Br4Cl3F [Amm2, No. 38]; HSE06; theoretical minimum vertical gap between the valence and conduction bands: 2.87 eV
CaPdSb (calcium palladium antimonide) [F-43m, No. 216]; r2SCAN; intermediate-to-maximum principal plasma frequency ratio: 1; color coordinate difference a* − b*: 11